First-principles data

pyrite-type zinc diselenide by r2SCAN+rVV10 => Eb (hydrogenic donor) 17.8 meV, orbit radius of a donor electron in the hydrogenic model 20.2 Å, total (electronic + ionic) dielectric constant ε0 for screening of a point charge 19.8